| Formula | Symmetry | Method | 298 K rms displacement ⟨u_c²⟩^(1/2) of oxygen atoms [Å] | u_rms of O perpendicular to c at 298 K [Å] |
|---|---|---|---|---|
| SrLaAlO4 | I4mm | r²SCAN | 0.075 | 0.077 |